SbAs3 in R3 was studied in r2SCAN+rVV10, where its unit cell volume (hexagonal axes, Z = 3) equals 308.6 Å³.
Within r2SCAN+rVV10, the K-Cd-Bi compound K4CdBi2 in R-3m is found to have a unit cell volume (hexagonal axes, Z = 3) of 962.4 Å³ and a volume per atom of 45.83 Å³.
Within SevenNet-0 (machine-learned potential), calcium selenide (CaSe) in P6_3/mmc is found to have a unit cell volume of 107.4 Å³ and a number of atoms in the cell of 4.
Within MACE-MPA-0 (machine-learned potential), Ba2HgGeO5 in Pmm2 is found to have a unit cell volume (Z = 1) of 162.5 Å³ and a volume per atom of 18.06 Å³.